DFT results

Q: What does VASP (PBEsol) give for sodium-doped SnSe with a dopant concentration of 10^16.3 cm⁻³, grown at 300 °C and anion share 1?
A: The log10 of the holes per cm³ is 19.51 and the supersaturation is -0.607 eV.

Task: estimate the DFT code (r2SCAN) result for zinc-doped GaSb with a dopant concentration of 10^19.38 cm⁻³, annealed at 400 °C after growth at 600 °C, an anion share of 0.6 and a hydrogen partial pressure of 10^−1 bar.
Answer: log10 of the holes per cm³ 19.38, acceptor level 0.0106 eV, log10 of the compensating charge per cm³ 12.21 and supersaturation -0.720 eV